DFT results

- CaRh2Ge2 (space group I4/mmm): r²SCAN unit-cell volume (10 atoms) 178.6 Å³
- Ga<sub>2</sub>AlInN<sub>3</sub>As (space group No. 6): r2SCAN-L cell volume (Z = 1) 118.1 Å³, volume per atom 14.77 Å³